Crystal	Space group	Method	Direct absorption edge (α = 1 μm⁻¹) [eV]	Computed absorption onset energy minus bandgap [eV]	Direct absorption edge (α = 10 μm⁻¹) [eV]	α_direct at λ = 589 nm [per μm]	Photovoltaic efficiency limit of a 0.5 μm film from direct optical transitions [%]
Pb₃(IO₃)₂Cl₄	C2/c	r2SCAN shifted to the HSE06 gap + SOC	4.13	0.06	4.28	0.00	0.0